Calculated properties

CaMg2 (P63/mmc) was studied in vdW-DF-cx, where its a-axis lattice constant equals 6.226 Å and its length of lattice vector c equals 10.002 Å. Experiment gives CaMg2 (P63/mmc) a = 6.225, c = 10.18 Å (hexagonal, X-ray diffraction).
Within r2SCAN+rVV10, TiH₂Te₂ (C2/m, no. 12) is found to have a wavelength of the reflectance dip of 630 nm and a minimum reflectance of the dip of 20 %.
Within r2SCAN+rVV10, CsLa2AgS4 (Cmcm) is found to have a single-crystal elastic constant C11 of 93.0 GPa, a single-crystal elastic constant C12 of 35.0 GPa, a single-crystal elastic constant C13 of 27.6 GPa, a single-crystal elastic constant C22 of 69.7 GPa, a single-crystal elastic constant C23 of 37.8 GPa and a single-crystal elastic constant C33 of 80.5 GPa.
Y₆BiAs₂Te₃ (C2/m, no. 12) was studied in r2SCAN+rVV10, where its plasma frequency equals 2.76 eV, its Fermi-surface rms average of v_F equals 5.08 ×10⁵ m/s, its bulk resistivity × electron mean free path equals 35.0 ×10⁻¹⁶ Ω m², its smallest intraband plasma frequency equals 2.29 eV, its maximum plasma frequency equals 3.31 eV and its product of resistivity and electron mean free path along the most favourable axis equals 24.3 ×10⁻¹⁶ Ω m².
Within DFT (r2SCAN), LaCoAg (Pmma) is found to have a DOS at the Fermi level of 0.55 per eV per atom.
AgMg₂AlTe₄ (I4̄2m, no. 121) (under 1.5 GPa pressure) was studied in DFT (PBEsol), where its a-axis lattice constant equals 6.296 Å, its length of lattice vector c equals 12.33 Å, its crystal density equals 4.713 g/cm3 and its mean distance to the closest neighbouring atom equals 2.656 Å.
Within r2SCAN shifted to the HSE06 gap, Na2CdPtO4 (P2/m) is found to have a refractive index extrapolated to infinite wavelength of 2.13, a clamped-ion dielectric permittivity ε(∞) of 4.54, an index of refraction at 589 nm of 2.21, a Δn (long-wavelength limit) of 0.210, a Δn at 589 nm of 0.240 and a direct absorption edge (α = 1 μm⁻¹) of 3.14 eV.
Electron transport in scheelite-type SmVO₄ was studied in r2SCAN with spin–orbit coupling, where its maximum power factor divided by relaxation time at 300 K equals 24 ×10¹⁰ W/(m K² s), its maximum power factor divided by relaxation time at 600 K equals 35 ×10¹⁰ W/(m K² s) and its maximum power factor divided by relaxation time at 900 K equals 35 ×10¹⁰ W/(m K² s).
Within DFT (r2SCAN), MgTa₂O₆ (Pmn2₁, no. 31) (evaluated at temperature T = 300 K) is found to have an ω at 50% κ_ph accumulation (100 nm grains) of 85 cm-1 and an ω at 90% κ_ph accumulation (100 nm grains) of 177 cm-1.
Within PBE0, ZrSiS (P4/nmm, no. 129) is found to have a C33 of 246 GPa, a C44 of 95.4 GPa and a C66 of 128 GPa.
Within DFT (r2SCAN), Y₃Au₂Zn₂Si₄ (Immm, no. 71) is found to have a partial DOS of Y 4d states at E_F per eV and Y atom of 0.79, a partial DOS of Au 5d states at E_F per eV and Au atom of 0.10, a partial DOS of Zn 3d states at E_F per eV and Zn atom of 0.015 and a partial DOS of Si 3p states at E_F per eV and Si atom of 0.20.
Ag vacancy in AgSO3F (P21) (site 2a at 0.21 0 0.19, in the growth that favours it most) was studied in r2SCAN with HSE06 band edges (remark: further charges may be stable; Its formation energy is below zero at every Fermi level, so either the crystal takes up this defect in bulk, or a competing phase that would limit it isn't listed), where its energy of formation for net charge 0 with the electron chemical potential at the VBM equals -0.41 eV and its energy of formation for net charge -1 with the electron chemical potential at the VBM equals 1.33 eV.